DFT results

## 1L MoS$_2$ supported on IrTe$_2$
r2SCAN+rVV10 results
contact work function: 5.10 eV